Computed values

We ran PBE on zirconium disulphide in P42/nmc and found that its unit cell volume (Z = 2) is 124.8 Å³.

When CsGe2KSb2 in P3m1 is calculated with LAK, the unit cell volume (6 atoms) is 216.8 Å³.

When IrO6Y3 in R-3 is calculated with HSE06, the conventional cell volume (hexagonal axes) is 819.0 Å³, the number of atoms in the cell is 60 and the volume per atom is 13.65 Å³.

When MgGa2GeO6 in R-3 is calculated with r²SCAN, the cell volume V (hexagonal axes, Z = 3) is 311.1 Å³.

When Co5Ir13Mn2 in R3m is calculated with r²SCAN, the volume of the unit cell (hexagonal axes) is 805.2 Å³ and the number of formula units Z is 3.

We ran r²SCAN on ytterbium disilicide in P6/mmm and found that its cell volume is 54.81 Å³ and its number of formula units Z is 1.

We ran LDA on Nb2W in P-3m1 and found that its unit-cell volume (3 atoms) is 49.47 Å³.

When TaRhCoAl in P4mm is calculated with PBEsol, the unit-cell volume (Z = 1) is 53.52 Å³.